cubic intermetallic LuIn$_{3}$ [Pm$\bar{3}$m, no. 221]
functional: optB86b-vdW
cell volume V (4 atoms): 94.96 Å³

CdZrN2 [R-3m]
functional: WC
cell volume V (hexagonal axes): 153.2 Å³
number of atoms in the cell: 12
volume per atom: 12.77 Å³

orthorhombic intermetallic NbAlRu [Pmma, no. 51]
functional: SCAN+rVV10
cell volume V (Z = 8): 366.9 Å³

triclinic calcium lanthanum rhodium silicide (CaLa$_{3}$Rh$_{2}$Si$_{2}$) [P1, no. 1]
functional: SevenNet-l3i5 (machine-learned potential)
cell volume V (Z = 2): 399.4 Å³
volume per atom: 24.96 Å³

trigonal thallium mercury chloride (TlHgCl$_{3}$) [P3$_{1}$21, no. 152]
functional: r²SCAN+rVV10
cell volume V (Z = 3): 427.0 Å³

hexagonal La2O3 [P-3m1]
functional: PBE0
cell volume V (5 atoms): 81.70 Å³
volume per atom: 16.34 Å³

hexagonal Pd$_{2}$Ni$_{2}$GeSi [P$\bar{6}$m2, no. 187]
functional: PBE
cell volume V: 80.20 Å³
number of formula units Z: 1

2H-CuGaO2 [P63/mmc]
functional: PBEsol
cell volume V: 87.53 Å³
number of atoms in the cell: 8